When orthorhombic TiIrPtFe (Pmmm) is calculated with PET-OMat-S (machine-learned potential), the cell volume (4 atoms) is 56.34 Å³ and the volume per atom is 14.09 Å³.
We ran r2SCAN+D3(BJ)-ATM+SOC on tetragonal Na2InGaTe4 (I-42m) and found that its cell volume (16 atoms) is 569.8 Å³.